trigonal BiAlTaO6 (No. 149) by r2SCAN -> energy above hull 111 meV/atom, cohesive energy 5.86 eV/atom, states at Fermi level 0.31 per eV per atom, unenhanced Sommerfeld coefficient 6.66 mJ/(mol K²), density 7.97 g/cm³, formation energy with spin-orbit coupling -2.368 eV/atom
YGeAsO6 (P312) by r²SCAN, quasi-harmonic to first order, at constant pressure, with the electrons' part, if any -> heat capacity at constant pressure at 300 K by r2SCAN 159.3 J/(mol K)
Heusler TiNi2In by PBEsol+DMFT -> electronic heat capacity coefficient γ 11.144 mJ/(mol K²)
melt-quenched amorphous Co-Ta (11 at.% Ta, balance Co) by r2SCAN (remark: a learned potential made the glass; some cells are partly ordered) -> vibrational entropy at 300 K 3.75 k_B per atom, zero-point energy 34.8 meV/atom